crystal, space group, method, remark, result
In2AlNAs2, "Imm2, orthorhombic", PBEsol, -, cell volume 252.6 Å³; number of atoms in the cell 12
MnPd6Bi, "P4/mmm, tetragonal", r²SCAN, -, cell volume (Z = 1) 128.3 Å³; volume per atom 16.04 Å³
VW3, "P4/mmm, tetragonal", r²SCAN, -, unit cell volume 60.89 Å³; number of formula units Z 1
TlIn3S3, "Pnnm, orthorhombic", r2SCAN+rVV10, -, volume of the unit cell 717.6 Å³; number of formula units Z 4
CuAl31Bi16Sb16, "C2, monoclinic", r2SCAN+rVV10, -, cell volume V 3882 Å³; number of formula units Z 2
LuAl3SbSe5, "P-31m, trigonal", r2SCAN+rVV10, -, unit cell volume 534.4 Å³; number of formula units Z 2; volume per atom 26.72 Å³
PbSnSSe, Amm2, LDA, -, cell volume V 197.2 Å³; number of atoms in the cell 8
Mo4Pt3Ag, Cmm2, r²SCAN, -, unit-cell volume 245.3 Å³; number of formula units Z 2
zinc-blende gallium(III) nitride, -, PBE, -, unit cell volume (8 atoms) 94.15 Å³; volume per atom 11.77 Å³
Sc2MoN2O2, P-6m2, MACE-MPA-0 (machine-learned potential), -, volume of the conventional unit cell (Z = 1) 88.29 Å³
ordered Rb2Se0.5Te0.5, "R-3m, rhombohedral", PBEsol, -, volume of the conventional unit cell (hexagonal axes) 826.9 Å³; number of atoms in the cell 18
TlScTe2, "R-3m, rhombohedral", PET-OMat-S (machine-learned potential), -, unit-cell volume (hexagonal axes) 386.3 Å³; number of atoms in the cell 12; volume per atom 32.19 Å³
KLaHf2O6, "C2/m, monoclinic", PBEsol, -, conventional cell volume 369.4 Å³; number of atoms in the cell 20
Pt2Ge, "P63/mmc, hexagonal", PBEsol, -, conventional cell volume (Z = 2) 91.84 Å³
zinc metastannate, "Amm2, orthorhombic", PBEsol, -, unit-cell volume (10 atoms) 166.1 Å³
CdMnSSe, "Cm, monoclinic", PET-OMat-S (machine-learned potential), doubtful, volume of the unit cell 207.6 Å³; number of formula units Z 2; volume per atom 25.96 Å³
Ba2GeP2, "P21/c, monoclinic", r2SCAN+rVV10, -, cell volume V (Z = 4) 588.6 Å³
Al6PAs4Sb, "P3m1, trigonal", LDA, -, conventional cell volume 278.1 Å³; number of formula units Z 1
HfGe2Si3N8, "R-3m, rhombohedral", r²SCAN, -, "cell volume (hexagonal axes, Z = 3) 406.8 Å³"
SrInAlO4, "P4122, tetragonal", r²SCAN, -, unit cell volume 363.7 Å³; number of atoms in the cell 28
LaCu2GeSi, "I4mm, tetragonal", PBEsol, -, volume of the conventional unit cell (10 atoms) 170.6 Å³
EuO, Fm-3m, MACE-MPA-0 (machine-learned potential), -, unit cell volume (Z = 4) 131.4 Å³
PbB2SnO6, "R-3, rhombohedral", MACE-MPA-0 (machine-learned potential), -, "cell volume (hexagonal axes, Z = 3) 376.5 Å³"
Nb2Pt2Ag3Pd5, "Cm, monoclinic", HSE06, -, unit cell volume 379.1 Å³; number of atoms in the cell 24